orthorhombic NaPS3 [#71] by PBEsol -> cell volume per atom 23.6 Å³/atom
cubic Ca4P6N12S [#217], free carriers (electrons) by HSE06 + SOC -> S (900 K, doping 1e+18 cm⁻³) -579 uV/K, S (900 K, doping 1e+19 cm⁻³) -382 uV/K, S (900 K, doping 1e+20 cm⁻³) -201 uV/K, S (900 K, doping 1e+21 cm⁻³) -72 uV/K
cubic NiCoCr4S8(100) surface [#216], terminated by Cr2S4 over Co, Cr2S4 and Ni by r2SCAN -> work function Φ 5.82 eV
Mg30CoSnO32 [P4/mmm] by r²SCAN+U -> electric field gradient (EFG) Vzz at cobalt nuclei -9.71 ×10²¹ V/m², Co-site field-gradient asymmetry parameter 0.98, size of the Co NMR quadrupolar coupling CQ 98.6 MHz, maximum cobalt nuclear quadrupole resonance (NQR) frequency 18.9 MHz, electric field gradient (EFG) Vzz at tin nuclei 0.14 ×10²¹ V/m², Sn-site field-gradient asymmetry parameter 0.17
tetragonal Lu2NiSb2 [#122] by r²SCAN+rVV10 -> magnetization M 0.00 μB/atom
orthorhombic HfRuGe [#62] by r2SCAN -> density of states N(E) averaged over approximately EF ± 0.4 eV 0.346 states/eV per atom
MnOF [Pm] by r²SCAN+U -> number of 3d electrons per manganese atom in filled states 4.9, normalized first moment of the occupied Mn 3d projected density of states about EF -4.17 eV, number of 2p electrons per oxygen atom in filled states 5.0, normalized first moment of the occupied O 2p projected density of states about EF -3.82 eV, number of 2p electrons per fluorine atom in filled states 5.7, normalized first moment of the occupied F 2p projected density of states about EF -5.61 eV
cubic RbK2MnH6 [#225] by r2SCAN -> distance to the convex hull 35 meV per atom, cohesive energy per atom 2.17 eV/atom, mass density 2.41 g cm⁻³
orthorhombic Nb8Ir [#69], neutral antisite niobium on the iridium sublattice, 36-site supercell, μ_Nb at the Nb-rich limit by PET-OMat-S (machine-learned potential) -> formation enthalpy -0.24 eV
LaCuMgSe3 [P21/m] by r2SCAN -> shear modulus 31.0 GPa, tensile modulus 79.1 GPa, Poisson's ratio 0.27, mass density 5.58 g cm⁻³, bulk modulus (K) 56.3 GPa, universal anisotropy index (5G_V/GR + KV/KR − 6) 0.40
monoclinic TlCu(SO4)(OH) [#11] by r²SCAN+U+rVV10 -> ΔEf -1.29 eV/atom
tetragonal CuNiSn [#129] by MS-B86bl -> computed Eg 0.00 eV
I41/a CaWO4(001) on Fm-3m KF(100) by r²SCAN+rVV10 with HSE06 band edges -> Ev(CaWO4) - Ev(KF) 1.13 eV, Ec(CaWO4) - Ec(KF) -1.69 eV
orthorhombic CsCoO2 [#64] by r²SCAN+U -> mass density 4.80 g cm⁻³, ΔE vs. competing phases -23 meV per atom
cubic GaSb(110) with a monoclinic Ba2TiO4(10-1) overlayer by r²SCAN+rVV10 -> ideal work of separation (W_sep) 0.881 J/m^2, shortest film–substrate distance 1.88 Å, interface dipole -2.07 eV
MgZnTe2 [Cm], at 300 K by r²SCAN+rVV10 -> cubic-to-harmonic force ratio in percent at classical thermal displacements 22, Γ_4ph as a percentage of Γ_total for heat-carrying phonons 19, tunnelling contribution as a percentage of thermal conductivity 1